Computed values

the RPA on the spins' coupling (on r²SCAN+U's orbitals) predicts that hexagonal FeIn2AlO6 (space group P-6m2) has a RPA energy gain of ferromagnetic over antiparallel alignment of -195 meV per magnetic atom and a single-anion-mediated magnetic coupling from the RPA of -48.7 meV.
DFT (r2SCAN) gives CuGaAl4 (space group C2/m) a L* (CIELAB colour) of 93, a colour parameter a* of -1, a CIELAB b* of 0.00 and a chroma (C*_ab) of 1.
Boltzmann equation in r²SCAN+U predicts that Sr2FeTaO6 (space group P21/c) has a proportion of κ_lat due to intermode phonon tunnelling at 300 K (Boltzmann transport, r²SCAN+U) of 20.71 % and a r2SCAN+U average phonon linewidth-to-frequency ratio at 300 K of 3.3 %.
DFT (r2SCAN) predicts that tetragonal Mg2Ir5AlSi2 (space group P4/mbm) has an absorption cross section per unit volume of a small sphere in water from 400 to 700 nm of 20 μm²/μm³ and an absorption cross section per unit volume of a small sphere in water from 700 to 1350 nm of 5.5 μm²/μm³.
r²SCAN+U gives tetragonal MnHfSnO6 (space group P42nm) (at T = 600 K) a lattice thermal conductivity along the a axis within a single 100 nm grain of 5.1 W/mK, an intragranular κ_lat along the b axis (grain size 100 nm) of 5.1 W/mK and a lattice thermal conductivity along the c axis within a single 100 nm grain of 4.1 W/mK.
PET-MAD-S 1.6 (machine-learned potential) gives AgHg2GaS4 (space group I-42m) a polycrystalline shear modulus in the Voigt-Reuss-Hill approximation of 16.51 GPa, a Young's modulus (Voigt–Reuss–Hill average) of 45.25 GPa, a C11 of 74.79 GPa, a C12 of 53.33 GPa, a C13 of 51.44 GPa and a C33 of 64.57 GPa.
DFT (LDA) gives rhombohedral CsLaIn2I6 (space group R3) a ΔE_f of -1.40 eV/atom.
DFT (r2SCAN) predicts that SrRhGa3 (space group I4mm) has a compression modulus of 73 GPa.
r²SCAN+U gives 9R-cesium nickel fluoride a vibrational free energy at 50 K of 40 meV per atom, a vibrational free energy at 100 K of 37 meV per atom, a vibrational free energy at 200 K of 21 meV per atom, a vibrational free energy at 298 K of -5 meV per atom, a vibrational free energy at 600 K of -126 meV per atom and a vibrational free energy at 1000 K of -344 meV per atom.
DFT (r2SCAN) gives black dioptase (CuSiO3) (space group R-3) a maximum local moment m_max of 0.67 Bohr magnetons, a spontaneous magnetization of 0.00 T and an energy of the lowest non-ferromagnetic order relative to the ferromagnetic state of -22.3 meV per magnetic atom.
optB88-vdW gives rhombohedral Cs2InBiI6 (space group R3) (+0.75% shear deformation between [1-100] and [0001]) a calculated E_gap of 0.55 eV.
GW (G0W0@HSE06) gives calcite-type cadmium carbonate (start: HSE06) a calculated E_gap of 6.21 eV.
r²SCAN+U gives monoclinic CaLaCrTaO6 (space group Pc) a tantalum 5d occupation number per atom of 2.4, a Ta 5d-band center vs. VBM (occupied states) of -6.24 eV, an oxygen 2p occupation number per atom of 5.0 and an O 2p-band center vs. VBM (occupied states) of -4.82 eV.
DFT (r2SCAN) predicts that monoclinic Sr3Ag3Ga (space group C2/m) has a mean atomic volume of 28.9 Å3/atom.
r²SCAN+rVV10 with HSE06 band edges predicts that a fluorine-for-sulfur substitution (F(S)) in triclinic antimony sulfide (space group P-1) (Wyckoff position 2i (0.06, 0.09, 0.38)) has a zero-phonon transition energy for hole capture by the q = 0 defect of 1.41 eV, a lattice reorganization energy λ (h⁺ capture, initial q = 0) of 0.75 eV, a mean phonon energy ħω for hole capture at q = 0 of 14 meV, a lower limit on the Huang–Rhys factor for hole capture by a center of charge 0 of 52.6, a classical hole capture barrier (q = 0) of 0.15 eV and an E_em (radiative h⁺ capture, initial charge 0) of 0.66 eV.
DFT (r2SCAN) predicts that tetragonal BaNb5O8 (space group P4/m) has a single-crystal elastic constant C11 of 285 GPa, a single-crystal elastic constant C12 of 148 GPa, a single-crystal elastic constant C13 of 78.1 GPa, a single-crystal elastic constant C33 of 525 GPa, a single-crystal elastic constant C44 of 84.1 GPa and a single-crystal elastic constant C66 of 66.6 GPa.
r²SCAN+D3(BJ) gives trigonal Ti2SnSe6 (space group P-3m1) (in the Hf2SnSe6 lattice) a lowest zone-center optical phonon frequency (negative if imaginary) of 14.31 cm⁻¹.
r²SCAN+rVV10 predicts that orthorhombic BaZnS2 (space group Pnma) (at T = 300 K) has a κ_L along a of 1.1 W/mK, a phonon thermal conductivity along b of 2.0 W/mK and a LTC along the c-axis of 1.2 W/mK.
DFT (r2SCAN) predicts that cubic Ba2ScRhO6 (space group Fm-3m) has a B/G of 1.70, a longitudinal speed of sound of 6.63 km s⁻¹, a transverse sound velocity of 3.81 km s⁻¹, a Debye sound velocity v_D of 4.23 km s⁻¹, a Debye temperature T_D of 530 K and a κ_min of 1.4 W/mK.
hybrid DFT (HSE06) predicts that rhombohedral LaMoN3 (space group R3c) has a calculated E_g^dir of 2.35 eV.
r²SCAN + SOC gives electrons in Na3AgO2 (space group Ibam) a thermopower S with 1e+18 carriers/cm³ at 600 K of -536 uV/K, a thermopower S with 1e+19 carriers/cm³ at 600 K of -339 uV/K, a thermopower S with 1e+20 carriers/cm³ at 600 K of -156 uV/K and a thermopower S with 1e+21 carriers/cm³ at 600 K of -43 uV/K.
DFT (r2SCAN) predicts that orthorhombic La4CuGe3 (space group Pmm2) has a ρλ along the worst axis of 86.2 ×10⁻¹⁶ Ω m² and a spin polarization P of the electric current of 36 %.
DFT (r2SCAN) gives orthorhombic ScTa2Ru (space group Immm) an interband imaginary permittivity ε″ at 3 eV of 22 and an interband imaginary permittivity ε″ at 5 eV of 13.
r²SCAN with HSE06 band edges predicts that a fluorine-for-oxygen substitution (F(O)) in orthorhombic CsTaB2O6 (space group Pmn21) (position 2a, x/a = 0, y/b = 0.04, z/c = 0.38) (remark: further charges may be stable) has an E(0/+1) - E_VBM of 4.32 eV and an E_CBM - E(0/+1) of 0.62 eV.
LAK predicts that monoclinic Be2Sn2P3As (space group C2) (remark: doubtful: it includes the strain energy of another functional's geometry) has a ΔE_f of -0.24 eV/atom.
DFT (r2SCAN) predicts that amorphous Fe76P24 (remark: a learned potential made the glass) has a ρ of 7.04 g/cm^3.
DFT (r2SCAN) gives tetragonal SrLa3Co8P8 (space group P4/mmm) (remark: metallic, and in good metals electrons carry most of the heat) a B/G of 1.95, a longitudinal speed of sound of 5.45 km s⁻¹, a transverse sound velocity of 3.01 km s⁻¹, a Debye sound velocity v_D of 3.36 km s⁻¹, a Debye temperature T_D of 396 K and a κ_min of 1.0 W/mK.
r²SCAN+rVV10 with HSE06 band edges gives a zinc-for-indium substitution (Zn(In)) in wurtzite indium phosphide (space group P63mc) an E(-1/0) - E_VBM of 0.06 eV and an E_CBM - E(-1/0) of 1.42 eV. Measurements on InP (F-43m) find a defect level above the valence band of 47 meV (for Zn, shallow acceptor). Measurements on InP (phase not stated) find a defect level above the valence band of 0.0464 eV (for Zn, 10 K, acceptor, free-bound photoluminescence).
DFT (r2SCAN) predicts that BaNiC2 (space group Amm2) has a zz component of the Ba electric-field-gradient tensor in its principal axis system of -21.1 ×10²¹ V/m², a η of the EFG at Ba of 0.03, a Ba quadrupolar coupling constant C_Q (absolute value) of 121 MHz, a highest Ba NQR frequency of 60.3 MHz, a zz component of the Ni electric-field-gradient tensor in its principal axis system of 12.3 ×10²¹ V/m² and a η of the EFG at Ni of 0.10.
DFT (LDA) predicts that rutile vanadium dioxide (+4.5% shear deformation between [001] and [100]) has a total magnetic moment per atom of 0.33 Bohr magnetons per atom.
DFT (LDA) gives rhombohedral Pb2Se3 (space group R-3m) a near-Fermi-level density of states (DOS, window half-width ≈ 0.2 eV) of 0.489 states/eV per atom.
DFT (LDA) predicts that τ-MnAl (space group P4/mmm) has a mean atomic volume of 12.3 Å3/atom.